Calculated properties

crystal & space group & experimental value & theory & result \\
\hline
Ti₃Mo₂Ga₃H & P6₃/mcm, #193 & - & DFT (r2SCAN) & density 7.01 g cm⁻³; energy above the lowest-energy combination of other phases 23 meV/atom; atomisation energy per atom 4.43 eV per atom; density of states at the Fermi level 0.63 per eV per atom \\
TlRa₂PaO₆ & C2/m, #12 & - & DFT (r2SCAN) & density 9.49 g cm⁻³; energy above the lowest-energy combination of other phases -55 meV/atom; atomisation energy per atom 5.66 eV per atom \\
LiOH & P4/nmm, #129 & density = 1.45 g/cm³ (tetragonal), cohesive energy = 1111.1 kJ/mol (standard enthalpy of atomisation at 298 K) & r2SCAN+rVV10 & density 1.56 g cm⁻³; energy above the lowest-energy combination of other phases 7 meV/atom; atomisation energy per atom 3.93 eV per atom \\
Mg₃Cu₄In₂ & R-3m, #166 & - & DFT (r2SCAN) & density 6.05 g cm⁻³; energy above the lowest-energy combination of other phases 51 meV/atom; atomisation energy per atom 2.92 eV per atom; density of states at the Fermi level 0.27 per eV per atom \\
Na₇Sb₆S₁₃ & R-3, #148 & - & r2SCAN+rVV10 & density 3.66 g cm⁻³; atomisation energy per atom 3.26 eV per atom; density of states at the Fermi level 0.312 per eV per atom \\
Au₂V₂F₁₅ & P-1, #2 & - & r2SCAN+U & density 4.36 g cm⁻³ \\
CsCoO₃ & P6₃/mmc, #194 & - & DFT (r2SCAN) & density 4.87 g cm⁻³; energy above the lowest-energy combination of other phases 90 meV/atom; atomisation energy per atom 3.98 eV per atom; density of states at the Fermi level 0.46 per eV per atom \\
RuMo & P-3m1, #164 & - & DFT (PBEsol) & density 11.35 g cm⁻³; average nearest-neighbor distance ⟨d_NN⟩ 2.658 angstrom; cell length a 2.733 angstrom; c-axis lattice parameter 8.909 angstrom; average Mo-site bond length (12 nearest neighbors) 2.761 angstrom \\
CrGeO₃(OH) & Pm, #6 & - & r2SCAN+U & density 5.27 g cm⁻³; energy above the lowest-energy combination of other phases 27 meV/atom \\
Sb₂S₃ & P-3m1, #164 & Sb2S3 (Pnma): density = 4.6 g/cm³ (293 K), cohesive energy = 3.12 eV per atom (heats of formation) & DFT (PBE) & density 4.07 g cm⁻³; atomisation energy per atom 3.13 eV per atom \\
BiTi₂NCl₂ & P2/m, #10 & - & optB86b-vdW & density 5.38 g cm⁻³; energy above the lowest-energy combination of other phases 76 meV/atom; density of states at the Fermi level 0.37 per eV per atom \\
Na₄MnO₂Te₂ & P4₂/mmc, #131 & - & DFT (r2SCAN) & density 2.96 g cm⁻³; energy above the lowest-energy combination of other phases 366 meV/atom; atomisation energy per atom 3.10 eV per atom \\
KCrSe2 & I-42d & - & DFT (r2SCAN) & density 3.65 g cm⁻³; energy above the lowest-energy combination of other phases 188 meV/atom; atomisation energy per atom 3.29 eV per atom; density of states at the Fermi level 0.19 per eV per atom \\
KRuO₃ & R-3, #148 & - & r2SCAN+rVV10 & density 4.36 g cm⁻³; energy above the lowest-energy combination of other phases 19 meV/atom; atomisation energy per atom 4.66 eV per atom \\
BaBi₄Te₄Se₃ & P-3m1, #164 & - & optB86b-vdW & density 7.16 g cm⁻³; energy above the lowest-energy combination of other phases 17 meV/atom \\
Li₆MgSiH₄ & I4/mmm, #139 & - & DFT (r2SCAN) & density 1.24 g cm⁻³; atomisation energy per atom 2.43 eV per atom \\
K₄Te₂(CO₃) & P-6m2, #187 & - & DFT (r2SCAN) & density 2.86 g cm⁻³; energy above the lowest-energy combination of other phases 18 meV/atom; atomisation energy per atom 3.95 eV per atom \\
Y₃Np₂Au₂In₄ & Pbam, #55 & - & DFT (PBEsol) & density 10.26 g cm⁻³; density of states at the Fermi level 1.35 per eV per atom \\
KRh₂B₂ & Fddd, #70 & - & DFT (r2SCAN) & density 5.89 g cm⁻³; atomisation energy per atom 5.06 eV per atom; density of states at the Fermi level 0.27 per eV per atom \\
heterogenite-3R (CoO₂H) & - & density = 4.931 g/cm³ (heterogenite, calculated from X-ray cell) & r2SCAN+U & density 5.03 g cm⁻³ \\
BaGa2Se2S2 & Cccm & - & DFT (r2SCAN) & density 4.26 g cm⁻³; energy above the lowest-energy combination of other phases 9 meV/atom; atomisation energy per atom 4.00 eV per atom \\
LaCrF₆ & R-3m, #166 & - & r2SCAN+U & density 5.20 g cm⁻³; energy above the lowest-energy combination of other phases 53 meV/atom \\
Rb₃NiO₂(O₂)₂ & P-1, #2 & - & r2SCAN+U & density 3.41 g cm⁻³; energy above the lowest-energy combination of other phases 32 meV/atom \\
LiYTe₂ & P-3m1, #164 & - & r2SCAN+rVV10 & density 5.12 g cm⁻³; energy above the lowest-energy combination of other phases -39 meV/atom; atomisation energy per atom 4.27 eV per atom \\